monoclinic Sn₃GeSSe₇ (Cm, #8)
functional: r2SCAN+D3(BJ)
unit cell volume: 601.0 Å³
number of formula units Z: 2

rhombohedral Pd₄B (R3̄m, #166)
functional: DFT-PBEsol
unit cell volume (hexagonal axes): 404.9 Å³
number of formula units Z: 6

monoclinic SnN₂Se₂ (C2/m, #12)
functional: r2SCAN+rVV10
unit cell volume (Z = 2): 246.6 Å³
volume per atom: 24.66 Å³

cubic Co₂ZnGe (Fm3̄m, #225)
functional: DFT (LDA)
unit cell volume (Z = 4): 176.0 Å³
volume per atom: 11.00 Å³

monoclinic Ge₃Sn (Cm, #8)
functional: DFT (r2SCAN)
unit cell volume: 617.8 Å³
number of atoms in the cell: 24

Li3Sn (R-3m)
functional: DFT (r2SCAN)
unit cell volume (hexagonal axes, 48 atoms): 859.7 Å³
volume per atom: 17.91 Å³

HfCo3Al2 (P6/mmm)
functional: MACE-MPA-0 (machine-learned potential)
unit cell volume (Z = 1): 81.60 Å³

La3Tm (P63/mmc)
functional: DFT (r2SCAN)
unit cell volume: 291.5 Å³
number of atoms in the cell: 8

monoclinic Y₃AlO₆ (Cm, #8)
functional: MACE-MPA-0+D3(BJ) (machine-learned potential)
unit cell volume: 287.1 Å³
number of atoms in the cell: 20

tetragonal CrAg₃Te₄ (P4̄2m, #111)
functional: DFT (r2SCAN)
unit cell volume (8 atoms): 229.5 Å³

cubic Mg₄GaPb (Fd3̄m, #227)
functional: MACE-MPA-0 (machine-learned potential)
unit cell volume (96 atoms): 2398 Å³
volume per atom: 24.98 Å³

cubic KLaTi₂O₆ (Fm3̄m, #225)
functional: DFT-PBE
unit cell volume (40 atoms): 486.1 Å³